Calculated properties

iridium mercury oxide (IrHgO4) (#10) was studied in DFT (PBEsol), where its average distance from the O site to its 3 nearest neighbors equals 2.099 Å.